First-principles data

Cu2CrSe4 (P-42m) by r2SCAN+rVV10 and r2SCAN => largest longitudinal piezoelectric stress constant 0.16 C/m², maximum d33 over all directions 6.9 pC/N, highest shear-mode piezoelectric charge coefficient 13.1 pC/N, absolute value of the hydrostatic piezoelectric charge coefficient 0.0 pC/N, longitudinal g_max 74.4 mV m/N, highest thickness coupling coefficient k_t² 0.7 %
rhombohedral LaCr₃(BO₃)₄ (lanthanum chromium borate) (R32) by r2SCAN+U and HSE06 => largest longitudinal piezoelectric stress constant 0.77 C/m², maximum d33 over all directions 7.1 pC/N, highest shear-mode piezoelectric charge coefficient 17.0 pC/N, absolute value of the hydrostatic piezoelectric charge coefficient 0.0 pC/N, longitudinal g_max 66.0 mV m/N, highest thickness coupling coefficient k_t² 1.8 %
cubic TmNiSb (F4̄3m) by r2SCAN => largest longitudinal piezoelectric stress constant 0.36 C/m², maximum d33 over all directions 3.0 pC/N, highest shear-mode piezoelectric charge coefficient 5.2 pC/N, absolute value of the hydrostatic piezoelectric charge coefficient 0.0 pC/N, longitudinal g_max 17.2 mV m/N, highest thickness coupling coefficient k_t² 0.4 %
tetragonal ordered BeGe₀.₅Si₀.₅As₂ (I4̄) by r2SCAN => largest longitudinal piezoelectric stress constant 0.18 C/m², maximum d33 over all directions 1.2 pC/N, highest shear-mode piezoelectric charge coefficient 2.2 pC/N, absolute value of the hydrostatic piezoelectric charge coefficient 0.0 pC/N, longitudinal g_max 12.0 mV m/N, highest thickness coupling coefficient k_t² 0.2 %
orthorhombic BaSrMgAsP (Cmc2₁) by r2SCAN+rVV10 and r2SCAN => largest longitudinal piezoelectric stress constant 0.48 C/m², maximum d33 over all directions 13.4 pC/N, highest shear-mode piezoelectric charge coefficient 22.0 pC/N, absolute value of the hydrostatic piezoelectric charge coefficient 3.0 pC/N, longitudinal g_max 95.2 mV m/N, highest thickness coupling coefficient k_t² 2.9 %
orthorhombic Sc₃GaO₆ (Cmc2₁) by r2SCAN => largest longitudinal piezoelectric stress constant 0.59 C/m², maximum d33 over all directions 3.6 pC/N, highest shear-mode piezoelectric charge coefficient 9.0 pC/N, absolute value of the hydrostatic piezoelectric charge coefficient 0.5 pC/N, longitudinal g_max 24.1 mV m/N, highest thickness coupling coefficient k_t² 0.9 %
orthorhombic MgTa₂O₆ (magnesium ditantalate) (Pmn2₁) by r2SCAN => largest longitudinal piezoelectric stress constant 3.37 C/m², maximum d33 over all directions 17.9 pC/N, highest shear-mode piezoelectric charge coefficient 45.7 pC/N, absolute value of the hydrostatic piezoelectric charge coefficient 0.0 pC/N, longitudinal g_max 32.8 mV m/N, highest thickness coupling coefficient k_t² 8.3 %
orthorhombic CdBe₂Se₃ (Fdd2) by r2SCAN => largest longitudinal piezoelectric stress constant 0.06 C/m², maximum d33 over all directions 0.7 pC/N, highest shear-mode piezoelectric charge coefficient 1.4 pC/N, absolute value of the hydrostatic piezoelectric charge coefficient 0.0 pC/N, longitudinal g_max 8.3 mV m/N, highest thickness coupling coefficient k_t² 0.0 %
MgNiPdF6 (P42nm) by r2SCAN+U and HSE06 => largest longitudinal piezoelectric stress constant 0.02 C/m², maximum d33 over all directions 0.3 pC/N, highest shear-mode piezoelectric charge coefficient 0.3 pC/N, absolute value of the hydrostatic piezoelectric charge coefficient 0.1 pC/N, longitudinal g_max 5.4 mV m/N, highest thickness coupling coefficient k_t² 0.0 %
tetragonal Zr₂TiNi₄Sb₄ (I4̄2m) by r2SCAN => largest longitudinal piezoelectric stress constant 0.14 C/m², maximum d33 over all directions 1.1 pC/N, highest shear-mode piezoelectric charge coefficient 2.2 pC/N, absolute value of the hydrostatic piezoelectric charge coefficient 0.0 pC/N, longitudinal g_max 5.5 mV m/N, highest thickness coupling coefficient k_t² 0.0 %
Zn4Si2O7(OH)2·H2O (Imm2) by r2SCAN => largest longitudinal piezoelectric stress constant 0.67 C/m², maximum d33 over all directions 8.1 pC/N, highest shear-mode piezoelectric charge coefficient 8.4 pC/N, absolute value of the hydrostatic piezoelectric charge coefficient 3.0 pC/N, longitudinal g_max 152 mV m/N, highest thickness coupling coefficient k_t² 7.4 %
Al7Te10 (R32) by r2SCAN+rVV10 and r2SCAN => largest longitudinal piezoelectric stress constant 0.05 C/m², maximum d33 over all directions 1.5 pC/N, highest shear-mode piezoelectric charge coefficient 3.1 pC/N, absolute value of the hydrostatic piezoelectric charge coefficient 0.0 pC/N, longitudinal g_max 19.1 mV m/N, highest thickness coupling coefficient k_t² 0.1 %
orthorhombic Be₂PN₃ (Cmc2₁) by r2SCAN => largest longitudinal piezoelectric stress constant 0.15 C/m², maximum d33 over all directions 0.4 pC/N, highest shear-mode piezoelectric charge coefficient 1.1 pC/N, absolute value of the hydrostatic piezoelectric charge coefficient 0.1 pC/N, longitudinal g_max 5.3 mV m/N, highest thickness coupling coefficient k_t² 0.1 %
monoclinic KPrSiS₄ (P2₁) by r2SCAN+rVV10 and r2SCAN => largest longitudinal piezoelectric stress constant 0.77 C/m², maximum d33 over all directions 14.4 pC/N, highest shear-mode piezoelectric charge coefficient 15.6 pC/N, absolute value of the hydrostatic piezoelectric charge coefficient 9.9 pC/N, longitudinal g_max 120 mV m/N, highest thickness coupling coefficient k_t² 8.8 %
monoclinic CuScAs₂O₇ (C2) by r2SCAN => largest longitudinal piezoelectric stress constant 0.82 C/m², absolute value of the hydrostatic piezoelectric charge coefficient 1.3 pC/N, longitudinal g_max 81.2 mV m/N, highest thickness coupling coefficient k_t² 3.7 %, largest thickness-shear coupling k² 14.7 %, maximum e31,f of a clamped film 1.87 C/m²
rhombohedral ordered CdTe₀.₅S₀.₅ (R3m) by r2SCAN+rVV10 and r2SCAN => largest longitudinal piezoelectric stress constant 0.30 C/m², maximum d33 over all directions 5.3 pC/N, highest shear-mode piezoelectric charge coefficient 8.0 pC/N, absolute value of the hydrostatic piezoelectric charge coefficient 1.4 pC/N, longitudinal g_max 58.2 mV m/N, highest thickness coupling coefficient k_t² 1.2 %